DFT results

1. MgTiPt2Bi2 in I-42d: r²SCAN elastic stiffness constant C11 157 GPa, elastic stiffness constant C12 85.8 GPa, elastic stiffness constant C13 83.5 GPa, elastic stiffness constant C33 164 GPa, elastic stiffness constant C44 46.9 GPa, elastic stiffness constant C66 40.2 GPa
2. YMnGe in P4/nmm, (001) surface, 14.3 Å film: r²SCAN calculated E_g 0.00 eV
3. CaNiPuS3 in Cmcm: r²SCAN DOS at the Fermi level (SOC included) 0.69 per eV per atom
4. Cu₃Ag in C2/m: r²SCAN ⟨ε_2^inter⟩ (800–2500 nm) 13
5. BaLa₂SnO₆ in R3̄: DSH calculated smallest valence-to-conduction band gap at the same k-point 6.779 eV
6. Au5Zn4Ga in P4/mmm: r²SCAN volume-specific absorption cross-section σ_abs/V of a small sphere in H₂O (400–700 nm) 11 μm²/μm³, volume-specific absorption cross-section σ_abs/V of a small sphere in H₂O (700–1350 nm) 2.4 μm²/μm³
7. Ti₃ZnC₂ MAX phase: r²SCAN heat of formation -0.77 eV/atom
8. La₂Mg₄PdAu in Amm2: r²SCAN elastic stiffness constant C11 75.1 GPa, elastic stiffness constant C12 49.3 GPa, elastic stiffness constant C13 31.6 GPa, elastic stiffness constant C22 78.4 GPa, elastic stiffness constant C23 46.4 GPa, elastic stiffness constant C33 98.1 GPa
9. Mg₃MoN₄ in Pmn2₁, +0.75% biaxial strain in the (010) plane: PBEsol (remark: doubtful) hole conductivity effective mass (directional harmonic mean) 1.684 mₑ
10. Sn₉Si in R3m, +3% biaxial strain in the (0001) plane: r²SCAN (remark: without LO-TO splitting) top zone-centre optical mode 313 cm^-1
11. LiLa2TaO6 in P21/c, at 12 GPa: HSE06 longest Ta–X distance (X = first-shell neighbor) 1.961 angstrom, relative volume variation -9.284 %
12. Cs₃FBr₂ in P3̄m1: r²SCAN (remark: without LO-TO splitting) top zone-centre optical mode 158 cm^-1
13. C-type promethium oxide: r2SCAN shifted to the HSE06 gap direct-transition absorption onset at α = 10 × 10⁴ cm⁻¹ 5.85 eV, direct absorption coefficient at 589 nm 0.00 per μm, ideal solar cell efficiency for a 0.5 μm thick absorber with direct absorption only 0.0 %
14. Li₂La₂Si₃ in Cmcm: r2SCAN + spin-orbit coupling (remark: The undoped crystal's own electrons and holes change the coefficient by 10 μV/K or more up to 10²⁰ per cm³ at 300 K, up to 10²¹ at 600 K and up to 10²¹ at 900 K, and the second set's often at heavier doping and lower temperature too. Those values, of which some even have their sign reversed, hang on the overlap, and on giving electrons and holes the same relaxation time. r2SCAN can close a real gap. HSE06 gives these bands no gap) intrinsic thermopower at 300 K with a scattering rate proportional to the density of states 16 uV/K, intrinsic thermopower at 600 K with a scattering rate proportional to the density of states 18 uV/K, intrinsic thermopower at 900 K with a scattering rate proportional to the density of states 15 uV/K
15. MoP4 in Pmc21, no spin: r2SCAN+rVV10 D_calc 4.20 g/cm3, cohesive energy per atom 4.29 eV/atom
16. Cs2Na2Mg4SbAs3 in I4mm: optPBE-vdW hole conductivity effective mass (directional harmonic mean) 0.553 mₑ, excess enthalpy over a mechanical mixture of P4mm CsNaMg₂Sb₂ and P4mm CsNaMg₂As₂ -5.205 meV/atom